DFT results

compound	space group	system	functional	remark	result
orthorhombic Au3PtSr2	Pmm2, #25	-	r²SCAN	-	formation energy -0.77 eV/atom
monoclinic La2O5Si (1 0 -1)	-	against: GaAs	band alignment (HSE06, as a correction to r²SCAN)	-	barrier height for electron injection from GaAs (HSE06) 3.24 eV; HSE06 hole injection barrier from GaAs 1.61 eV; HSE06 barrier min(Φe, Φh) for injection from GaAs at the most stable surface 1.61 eV
beta-BeO	-	S_{O}	HSE	further charges may be stable	(4+/3+) defect level above the top of the valence band 0.07 eV; (4+/3+) defect level below the bottom of the conduction band 9.07 eV; (3+/+) defect level above the top of the valence band 0.81 eV; (3+/+) defect level below the bottom of the conduction band 8.32 eV; (+/0) defect level above the top of the valence band 1.60 eV; (+/0) defect level below the bottom of the conduction band 7.54 eV
orthorhombic C5H9GdN2O8	C2221, #20	-	r²SCAN+rVV10	-	Neel temperature 0.34 K; T_MFA 0.52 K; ΘCW -0.68 K; bandwidth of the spin-wave dispersion 0.044 meV; max. magnon speed 0.028 km/s; minimum spin-wave velocity 0.01 km/s
orthorhombic Bi2O5Zr	Pnma, #62	N_{O}	r²SCAN, against HSE06's band edges	-	EC − ED 1.74 eV; acceptor ionisation energy (EA − EV) 0.67 eV; depth of the defect's deepest level from the nearer band edge 0.67 eV
orthorhombic Ga2GeRh5	Pbam, #55	-	r²SCAN	-	Vzz(Ga) 5.46 ×10²¹ V/m²; (Vxx − Vyy)/Vzz at the Ga site 0.09; magnitude of CQ(Ga) 22.6 MHz; highest zero-field quadrupole resonance frequency of the Ga nuclei 11.3 MHz; Vzz(Ge) 6.33 ×10²¹ V/m²; (Vxx − Vyy)/Vzz at the Ge site 0.35
hexagonal AsKZn	P63/mmc, #194	-	r²SCAN+rVV10	-	average on-site IFC (K) 33 N/m; average on-site IFC (Zn) 105 N/m; average on-site IFC (As) 121 N/m
monoclinic BiErO6Sr2	P21/c, #14	-	r²SCAN	-	effective mass of electrons 0.64 mₑ
cubic Ba3Bi4O12	Im-3m, #229	-	r²SCAN	-	minimum principal-axis plasma energy ħω_p,min 3.12 eV; median-to-maximum ratio of the plasma frequencies along the three principal axes 1; fraction of incident solar radiation absorbed by a flat surface 61 %; visible light transmittance of a film 10 nm thick 84 %; Q_LSP (−ε′/ε″) at 633 nm 0.00; 633 nm reflectivity 7 %
tetragonal AsKMg (1 0 0)	P4/nmm, #129	atoms: as cut	r²SCAN+rVV10	-	surface semilocal ionization energy 4.15 eV; surface electron affinity (semilocal DFT) 2.08 eV
orthorhombic GaLaPtZn2	Imm2, #44	-	r²SCAN	-	bare plasma frequency ωpl 5.13 eV; Fermi velocity vF (rms) 5.53 ×10⁵ m/s; ρ0 × λ 11.0 ×10⁻¹⁶ Ω m²; min. plasma freq. 3.99 eV; maximum Drude plasma frequency 5.65 eV; ρλ product along the best axis 9.02 ×10⁻¹⁶ Ω m²
I41/amd Mo2N(001) on F-43m InP(100)	-	-	r²SCAN+rVV10 with HSE06 band edges	this method failed a lab check: a barrier's change between two metals on one substrate	Schottky barrier Φn 0.521 eV; Schottky barrier Φp 0.861 eV
trigonal Cs3F9NaPb2	P-3m1, #164	-	r²SCAN	-	bare plasma frequency ωpl 1.21 eV; Fermi velocity vF (rms) 2.21 ×10⁵ m/s; ρ0 × λ 75.7 ×10⁻¹⁶ Ω m²; min. plasma freq. 0.30 eV; maximum Drude plasma frequency 1.46 eV; ρλ product along the best axis 51.6 ×10⁻¹⁶ Ω m²
Rb2Li2ThO4	C2/m	-	r²SCAN	-	r2SCAN-calculated gap in the absence of spin-orbit effects 4.28 eV
orthorhombic Bi3NbO7	C2221, #20	conduction-band electrons	r²SCAN + SOC	-	(S²σ/τ)_max at room temperature 7.9 ×10¹⁰ W/(m K² s); (S²σ/τ)_max at T = 600 K 18 ×10¹⁰ W/(m K² s); (S²σ/τ)_max at T = 900 K 24 ×10¹⁰ W/(m K² s)
hexagonal CsS2Tb	P63/mmc, #194	-	rev-vdW-DF2	4f moments left out	magnetic moment per atom 0.00 Bohr magnetons per atom
rhombohedral Ge2Mg2Ni3	R3m, #160	-	r²SCAN	-	Ni 3d PDOS at EF (states/eV/Ni atom) 0.67; Ge 4s PDOS at EF (states/eV/Ge atom) 0.070; Ge 4p PDOS at EF (states/eV/Ge atom) 0.48
monoclinic GePdS6Sb2	C2/m, #12	-	r²SCAN+rVV10	-	formation energy ΔEcp relative to the most competing phases 60 meV/atom
trigonal Ag2P2Th	P-3m1, #164	-	HSE	-	calculated min. direct gap 1.80 eV
orthorhombic CaMgPd	Pnma, #62	-	r²SCAN	-	λ 0.18; percentage of the electron-phonon coupling constant λ from the three lowest branches 20 %; superconducting transition temperature 0.00 K; superconducting critical temperature Tc (anisotropic calculation) 0.00 K; γ (with electron-phonon mass enhancement) 3.4 mJ/(K² mol of formula units); spin-summed Fermi-level DOS 0.40 per eV per atom
Ti4TaFe	C2/m	-	r²SCAN	-	mean atomic spin moment of iron including its induced spin density 0.47 Bohr magnetons
LaPt4Ag	P-6m2	-	SG4	-	volume 18.5 Å³ per atom
AgPuBr6	C2/m	-	r²SCAN+rVV10	-	Vzz(Ag) -4.61 ×10²¹ V/m²; (Vxx − Vyy)/Vzz at the Ag site 0.29
tetragonal NbPd9Sb2	P4/mmm, #123	-	r²SCAN	-	average Bader volume per Nb atom 12.6 Å^3; average Bader volume per Pd atom 16.0 Å^3; average Bader volume per Sb atom 17.9 Å^3